EAM (force field) gives Fe₂PtNi (space group Pmmm, no. 47) a conventional cell volume of 47.31 Å³ and a number of formula units Z of 1.
PBEsol+U predicts that BaAg₅ (space group F4̄3m, no. 216) has a unit cell volume of 501.2 Å³ and a number of atoms in the cell of 24.